Calculated properties

Calculations on a vacancy of O next to interstitial H in α-quartz SiO2 (P3221) with DFT (r2SCAN) (remark: v_O–H_i(+3) is lower with its parts further apart; v_O–H_i(+3) may not be converged) yield an association energy (Va_O²⁺ + H_i⁺ → (Va_O-H_i)³⁺, positive if bound) of -1.65 eV. Calculations on Ba2Mg3AlSn4 (P-4m2) with DFT (r2SCAN) yield a Sn 5p electron count per atom (filled states) of 3.8 and a centre of gravity of the occupied Sn 5p states with respect to the Fermi energy of -2.36 eV. With DFT (r2SCAN), we obtain for Ca2ZrTiSi2O10 (P-1) an elastic modulus c44 of 79.9 GPa, an elastic modulus c55 of 81.2 GPa, an elastic modulus c66 of 82.3 GPa, an elastic modulus c14 of -6.4 GPa, an elastic modulus c15 of 35.9 GPa and an elastic modulus c16 of -44.9 GPa. With DFT (r2SCAN), we obtain for DyNiSn (Pnma) a d_NN(Ni–Sn) of 2.58 Å and a d_NN(Dy–Ni) of 2.99 Å. With DFT (r2SCAN), we obtain for the (110) surface of ZrW2 (Fd-3m) (ending in half a plane of W over ZrW) a scalar surface stress ½ Tr f (positive if tensile) of 2.8 N/m. With r2SCAN+U, we obtain for PrCu3Fe4O12 (Im-3) a Pugh's ratio B/G of 2.00, a speed of sound (longitudinal) of 7.55 km/s, a S-wave velocity V_S of 4.14 km/s, a v_m of 4.61 km/s, a Debye temperature of 633 K and a minimum lattice thermal conductivity κ_min of 1.9 W m-1 K-1. With DFT (r2SCAN), we obtain for Ba3Nb2O7 (I4/mmm) a total magnetic moment per atom of 0.0 μB/atom. Calculations on CsCaSb (P4/nmm) with r2SCAN+rVV10 shifted to the HSE06 gap yield a refractive index extrapolated to infinite wavelength of 2.44, a high-frequency dielectric constant of 5.94, a refractive index at a wavelength of 589 nm of 2.82, a Δn (long-wavelength limit) of 0.008, a Δn at 589 nm of 0.037 and a threshold energy for direct absorption of 1 per micrometer of 2.55 eV.